According to r2SCAN+rVV10, Sn2Ga2Se5 in Pna2_1 has a unit-cell volume (36 atoms) of 955.8 Å³.
At the DFT-PBE level, NaCl-type lanthanum monotelluride shows a cell volume V (Z = 4) of 273.0 Å³ and a volume per atom of 34.12 Å³.
At the vdW-DF3-opt2 level, Zn6CuPd2 in P-62m shows a unit cell volume of 125.1 Å³ and a number of formula units Z of 1.
According to DFT (LDA), NbTiSr2O6 in I4/m has a volume of the unit cell (20 atoms) of 240.1 Å³ and a volume per atom of 12.01 Å³.
At the r2SCAN+rVV10 level, CoCeCsS3 in Cmcm shows a volume of the conventional unit cell of 652.3 Å³ and a number of atoms in the cell of 24.
According to DFT (r2SCAN), La11Cu4Si6 in C2/m has a unit cell volume (42 atoms) of 1113 Å³.
At the SOGGA level, Zr4Ni4LiAg in P4/mbm shows a volume of the conventional unit cell (20 atoms) of 320.0 Å³.
According to SevenNet-l3i5+D3(BJ) (machine-learned potential), CsRbPdSe2 in C2/m has a cell volume V (Z = 4) of 613.2 Å³ and a volume per atom of 30.66 Å³.
At the DFT (r2SCAN) level, CsSiTe3 in Cc shows a unit cell volume of 1616 Å³ and a number of atoms in the cell of 40.
According to DFT (r2SCAN), TaTiN3 in Pnma has a unit cell volume (Z = 4) of 189.4 Å³ and a volume per atom of 9.470 Å³.
At the DFT-PBEsol level, AuAgBr5 in C2/m (remark: doubtful: the cells may differ in a second way, such as a distortion that only some of them made, so their differences needn't come from the stated change) shows a volume of the conventional unit cell of 442.0 Å³ and a number of atoms in the cell of 14.
At the DFT-PBEsol level, Pd3Cu in I4/mmm shows a cell volume of 110.7 Å³, a number of formula units Z of 2 and a volume per atom of 13.84 Å³.
According to r2SCAN+rVV10, Cd2I3 in P-3m1 has a unit cell volume of 363.3 Å³, a number of atoms in the cell of 10 and a volume per atom of 36.33 Å³.
According to DFT (LDA), MoTi2Cd in P4/mmm has a volume of the unit cell of 64.68 Å³ and a number of formula units Z of 1.
According to hybrid DFT (HSE06), InNi2Pt3 in P4/mmm (remark: doubtful) has a cell volume V of 89.14 Å³ and a number of atoms in the cell of 6.
At the DFT-PBE level, MgCd2S3 in Imm2 shows a volume of the unit cell (12 atoms) of 298.9 Å³.
According to MACE-MPA-0 (machine-learned potential), NbTaRb2O6 in Pm (remark: doubtful: it relaxed to a cell whose proportions differ from the given one's by over 8%) has a cell volume of 143.8 Å³ and a number of atoms in the cell of 10.
According to DFT (LDA), MoGe in P2_13 has a unit cell volume of 118.3 Å³ and a number of formula units Z of 4.
According to DFT (r2SCAN), B6Sb in P-3m1 has a conventional cell volume of 177.5 Å³ and a number of atoms in the cell of 14.
At the DFT-PBEsol level, AlGa2AsSb2 in I-4m2 shows a unit-cell volume of 256.3 Å³ and a number of atoms in the cell of 12.
According to DFT (r2SCAN), D024 TiPt3 in P63/mmc has a cell volume V of 241.1 Å³ and a number of atoms in the cell of 16.
According to r2SCAN+D4, AlInCu2Te4 in I-4 has a unit-cell volume of 455.5 Å³, a number of atoms in the cell of 16 and a volume per atom of 28.47 Å³.
At the DFT (r2SCAN) level, Ti3ScC3 in Pm-3m shows a cell volume V (Z = 1) of 84.91 Å³ and a volume per atom of 12.13 Å³.
According to hybrid DFT (HSE06), Sn4Ga3Hg2Cu3Te16 in P-4 has a unit cell volume (Z = 1) of 924.8 Å³.